r²SCAN gives BaNiNpS₃ (space group Cmcm) an occupation n_5p per Ba atom of 6.0, an occupied Ba 5p band centre relative to the VBM of -13.61 eV, an occupation n_3d per Ni atom of 8.9, an occupied Ni 3d band centre relative to the VBM of -1.29 eV, an occupation n_6d per Np atom of 2.5 and an occupation n_5f per Np atom of 4.1. HSE12s predicts that TaMo (space group Pm-3m) (on the lattice of MoW) has a density of electronic states g(E) within roughly 0.2 eV on either side of the Fermi level of 0.503 states/eV per atom and an average electron speed at the Fermi level of 9.178 10⁵ m/s. r²SCAN predicts that Ba₄Ga₅ (space group P6₃/mmc) has an intensity reflection coefficient at 450 nm of 49 %, an intensity reflection coefficient at 550 nm of 54 %, an intensity reflection coefficient at 633 nm of 56 % and an intensity reflection coefficient at 650 nm of 56 %. r²SCAN predicts that NiCu (space group P-3m1) (remark: metallic, and in good metals electrons carry most of the heat) has a K/μ of 2.75, a longitudinal acoustic velocity of 5.47 km s⁻¹, a transverse acoustic velocity of 2.71 km s⁻¹, a Debye-averaged speed of sound of 3.04 km s⁻¹, a Debye temperature of 407 K and a glass limit of κ_lat of 1.2 W m⁻¹ K⁻¹. r²SCAN+D3(BJ) gives 1T-HfSe₂ a volume of 25.1 Å³ per atom. r²SCAN+U and HSE06 predicts that Al₃CrO₆ (space group Pc) (remark: signs depend on the cell's orientation) has a piezoelectric coefficient d31 of 0.4 pC/N, a piezoelectric coefficient d32 of 0.0 pC/N, a piezoelectric coefficient d33 of -1.1 pC/N and a piezoelectric coefficient d35 of 0.3 pC/N. HSE06 predicts that the (001) surface of FeCr2S4 (space group C2/m) (5.1 Å film) has a computed VBM–CBM gap of 0.00 eV. r²SCAN shifted to the HSE06 gap predicts that CsH3F4 (space group R-3c) has a direct absorption onset at α = 1 μm⁻¹ of 10.00 eV, a computed onset–gap separation (E_onset − E_gap) of 0.48 eV, a direct absorption onset at α = 10 μm⁻¹ of 10.48 eV, a direct-transition absorption coefficient α(589 nm) of 0.00 per μm and an ideal solar cell efficiency η (thickness L = 0.5 μm, direct absorption) of 0.0 %. r²SCAN gives NiPtCu (space group P4/nmm) a magnetic moment at the Ni site of 0.88 μ_B and a magnetic moment at the Pt site of 0.15 μ_B. r²SCAN gives chalcopyrite-ordered InGaAs₂ an rms displacement of Ga along one axis at 0 K of 4.4 pm, an rms displacement of Ga along one axis at 300 K of 9.8 pm, an rms displacement of As along one axis at 0 K of 4.1 pm, an rms displacement of As along one axis at 300 K of 9.3 pm, an rms displacement of In along one axis at 0 K of 4.1 pm and an rms displacement of In along one axis at 300 K of 10.5 pm. r²SCAN predicts that LiPdRhF₆ (space group P-31c) has an effective mass of electrons in the (001) plane of 14 m0 and a me*[001] of 36 m0. r²SCAN predicts that HfTiMn₃Si (space group R3m) has a volumetric mass density of 8.08 g/cm³, a ΔE vs. competing phases of 46 meV atom⁻¹, an atomization energy per atom of 4.62 eV atom⁻¹ and a D(EF) of 0.63 per eV per atom. PBEsol+DMFT gives LiMnF₄ (space group P2₁/c) a largest persistent d-electron local moment in the paramagnet of 3.925 μ_B and a largest instantaneous d-electron local moment of 3.976 μ_B. r²SCAN gives YScPtCu (space group Amm2) an interband contribution to ε2 at 3 eV of 8.8 and an interband contribution to ε2 at 5 eV of 7.2. r²SCAN+rVV10 predicts that Bi2(SeO3)2(SeO4) (space group C2/c) has a magnetic moment per atom of 0.00 μB/atom. r²SCAN gives Cu₃Ga₃SiSe₈ (space group P-4) a mean longitudinal optical phonon energy of 31 meV. HSE06 with spin–orbit coupling predicts that electron transport in ReTe₂ (space group P-1) has an absolute Seebeck coefficient S(T = 600 K) at doping level N = 1e+18 cm⁻³ of -662 μV/K, an absolute Seebeck coefficient S(T = 600 K) at doping level N = 1e+19 cm⁻³ of -483 μV/K, an absolute Seebeck coefficient S(T = 600 K) at doping level N = 1e+20 cm⁻³ of -288 μV/K and an absolute Seebeck coefficient S(T = 600 K) at doping level N = 1e+21 cm⁻³ of -110 μV/K. HSE06 with spin–orbit coupling gives electron transport in Mg₃HgSe₄ (space group P-43m) an absolute Seebeck coefficient S(T = 300 K) at doping level N = 1e+18 cm⁻³ of -270 μV/K, an absolute Seebeck coefficient S(T = 300 K) at doping level N = 1e+19 cm⁻³ of -104 μV/K and an absolute Seebeck coefficient S(T = 300 K) at doping level N = 1e+20 cm⁻³ of -28 μV/K. r²SCAN gives Ti₂SnN (space group R3m) an interband contribution to ε2 at 0.5 eV of 49, an interband contribution to ε2 at 0.75 eV of 47, an interband contribution to ε2 at 1 eV of 32, an interband contribution to ε2 at 1.25 eV of 23, an interband contribution to ε2 at 1.5 eV of 18 and an interband contribution to ε2 at 2 eV of 18. r²SCAN predicts that ScCo₂RhB (space group P4/mmm) has a magnetic moment per atom of 0.00 μB/atom. PET-MAD-S 1.6 (machine-learned potential) gives ScZr2Au3Al3 (space group Amm2) a formation enthalpy of -0.73 eV atom⁻¹. r²SCAN predicts that a (010)-oriented Sr₂Ga₂O₅ surface (space group Pbca) (outermost layer Sr, subsurface half a layer of Sr and O, from the bulk band edges) has a VBM depth below vacuum of 3.35 eV. r²SCAN predicts that Ir₃Si₄ (space group Pnma) has a bulk modulus K of 217 GPa. r²SCAN+rVV10 predicts that amorphous In7Se69Te24 (remark: a learned potential made the glass) has an isochoric specific heat capacity from harmonic phonons at 500 K of 0.264 kJ/(kg K) and an isochoric specific heat capacity from harmonic phonons at 600 K of 0.265 kJ/(kg K). r²SCAN predicts that AgNbF₆ (space group P4₂/mcm) has a K/μ of 10.2, a longitudinal acoustic velocity of 3.21 km s⁻¹, a transverse acoustic velocity of 0.94 km s⁻¹, a Debye-averaged speed of sound of 1.08 km s⁻¹, a Debye temperature of 131 K and a glass limit of κ_lat of 0.47 W m⁻¹ K⁻¹. HSE06 predicts that a (100)-oriented KAuO₂ surface (space group Cmcm) (8.7 Å film) has a surface electron affinity χ of 1.81 eV. r²SCAN+U, with HSE06's ε∞ predicts that Na4Cu2TiGeO8 (space group P-1) has a low-frequency dielectric constant of 15.2. PBEsol gives Cu₂CdSiS₂Se₂ (space group Fmm2) (remark: doubtful) a low-frequency dielectric constant of 11.7. r²SCAN+U gives FeOF (space group P42/m) (at 600 K) an a-axis κph within one 100 nm crystallite of 2.7 W m⁻¹ K⁻¹, a κL along b in a single 100 nm grain of 2.7 W m⁻¹ K⁻¹ and a c-axis lattice thermal conductivity of a single 100 nm grain of 5.0 W m⁻¹ K⁻¹. r²SCAN gives Sr₆Mg₇ (space group R-3m) a shear modulus G of 11.3 GPa, an E of 28.9 GPa, a Poisson's ratio ν of 0.28, a volumetric mass density of 2.48 g/cm³, a bulk modulus (K) of 21.6 GPa and an elastic anisotropy (universal index) of 0.33. r²SCAN predicts that La₃Ge₇ (space group Cmmm) has a N(EF) of 0.46 per eV per atom. r²SCAN predicts that SrNbF₇ (space group P2₁/m) has a dNN(Nb–F) of 1.91 angstrom and a dNN(Sr–F) of 2.48 angstrom.